Calculations on Mo2NbTi in P4/mmm with r2SCAN meta-GGA yield a states at the Fermi level per eV per atom of its element (Ti 3d) of 1.36, a states at the Fermi level per eV per atom of its element (Nb 4d) of 0.62 and a states at the Fermi level per eV per atom of its element (Mo 4d) of 1.30.
Calculations on Al4PdIrCa2 in Amm2 with r2SCAN meta-GGA yield a states at the Fermi level per eV per atom of its element (Ca 3d) of 0.35, a states at the Fermi level per eV per atom of its element (Ir 5d) of 0.40, a states at the Fermi level per eV per atom of its element (Pd 4d) of 0.11 and a states at the Fermi level per eV per atom of its element (Al 3p) of 0.43.
Calculations on ZnAu6Pd5 in Cmmm with r2SCAN meta-GGA yield a states at the Fermi level per eV per atom of its element (Pd 4d) of 0.43, a states at the Fermi level per eV per atom of its element (Au 5d) of 0.12 and a states at the Fermi level per eV per atom of its element (Zn 3d) of 0.003.
With r2SCAN meta-GGA, we obtain for AlZnLaGe2 in P3m1 a states at the Fermi level per eV per atom of its element (La 5d) of 0.20, a states at the Fermi level per eV per atom of its element (La 4f) of 0.036, a states at the Fermi level per eV per atom of its element (Zn 3d) of 0.005, a states at the Fermi level per eV per atom of its element (Al 3p) of 0.031, a states at the Fermi level per eV per atom of its element (Ge 4s) of 0.005 and a states at the Fermi level per eV per atom of its element (Ge 4p) of 0.091.
Calculations on IrNb2Se6 in C2/m with r²SCAN+rVV10 yield a states at the Fermi level per eV per atom of its element (Ir 5d) of 0.073, a states at the Fermi level per eV per atom of its element (Nb 4d) of 0.49 and a states at the Fermi level per eV per atom of its element (Se 4p) of 0.093.
Calculations on GaV12As3 in Pmmm with r2SCAN meta-GGA yield a states at the Fermi level per eV per atom of its element (V 3d) of 1.21, a states at the Fermi level per eV per atom of its element (Ga 4s) of 0.014, a states at the Fermi level per eV per atom of its element (Ga 4p) of 0.23, a states at the Fermi level per eV per atom of its element (As 4s) of 0.008 and a states at the Fermi level per eV per atom of its element (As 4p) of 0.066.
With r2SCAN meta-GGA, we obtain for Co3ScSi7 in R-3c a states at the Fermi level per eV per atom of its element (Sc 3d) of 0.15, a states at the Fermi level per eV per atom of its element (Co 3d) of 0.24 and a states at the Fermi level per eV per atom of its element (Si 3p) of 0.082.
Calculations on Ga2AuAgCa in Imm2 with r2SCAN meta-GGA yield a states at the Fermi level per eV per atom of its element (Ca 3d) of 0.51, a states at the Fermi level per eV per atom of its element (Ag 4d) of 0.077, a states at the Fermi level per eV per atom of its element (Au 5d) of 0.096, a states at the Fermi level per eV per atom of its element (Ga 4s) of 0.060 and a states at the Fermi level per eV per atom of its element (Ga 4p) of 0.55.
Calculations on InZn6Ag in Pmm2 with r2SCAN meta-GGA yield a states at the Fermi level per eV per atom of its element (Ag 4d) of 0.045, a states at the Fermi level per eV per atom of its element (Zn 3d) of 0.006, a states at the Fermi level per eV per atom of its element (In 5s) of 0.089 and a states at the Fermi level per eV per atom of its element (In 5p) of 0.30.
Calculations on Pd20Ce3Ge6 in Fm-3m with r2SCAN meta-GGA yield a states at the Fermi level per eV per atom of its element (Ce 5d) of 0.40, a states at the Fermi level per eV per atom of its element (Ce 4f) of 1.57, a states at the Fermi level per eV per atom of its element (Pd 4d) of 0.19, a states at the Fermi level per eV per atom of its element (Ge 4s) of 0.026 and a states at the Fermi level per eV per atom of its element (Ge 4p) of 0.39.
Calculations on GaFe2Sc8 in C2/m with r2SCAN meta-GGA yield a states at the Fermi level per eV per atom of its element (Sc 3d) of 0.55, a states at the Fermi level per eV per atom of its element (Fe 3d) of 0.38, a states at the Fermi level per eV per atom of its element (Ga 4s) of 0.010 and a states at the Fermi level per eV per atom of its element (Ga 4p) of 0.13.
With r2SCAN meta-GGA, we obtain for CuRh3La2P4 in P-4m2 a states at the Fermi level per eV per atom of its element (La 5d) of 0.44, a states at the Fermi level per eV per atom of its element (La 4f) of 0.090, a states at the Fermi level per eV per atom of its element (Rh 4d) of 0.48, a states at the Fermi level per eV per atom of its element (Cu 3d) of 0.14 and a states at the Fermi level per eV per atom of its element (P 3p) of 0.29.
With r²SCAN+rVV10, we obtain for HgCu2GeTe2Se2 in Fmm2 a states at the Fermi level per eV per atom of its element (Se 4p) of 0.027.
Calculations on Pd5LaSrGe2 in P4/mmm with r2SCAN meta-GGA yield a states at the Fermi level per eV per atom of its element (Sr 4d) of 0.33, a states at the Fermi level per eV per atom of its element (La 5d) of 1.02, a states at the Fermi level per eV per atom of its element (La 4f) of 0.085, a states at the Fermi level per eV per atom of its element (Pd 4d) of 0.31, a states at the Fermi level per eV per atom of its element (Ge 4s) of 0.057 and a states at the Fermi level per eV per atom of its element (Ge 4p) of 0.71.
Calculations on Cu3Ba2O6 in Fmmm with r2SCAN meta-GGA yield a states at the Fermi level per eV per atom of its element (Ba 5d) of 0.097, a states at the Fermi level per eV per atom of its element (Cu 3d) of 0.72 and a states at the Fermi level per eV per atom of its element (O 2p) of 0.59.
Calculations on Ca3PdSi3 in Cmcm with r2SCAN meta-GGA yield a states at the Fermi level per eV per atom of its element (Ca 3d) of 0.22, a states at the Fermi level per eV per atom of its element (Pd 4d) of 0.16 and a states at the Fermi level per eV per atom of its element (Si 3p) of 0.27.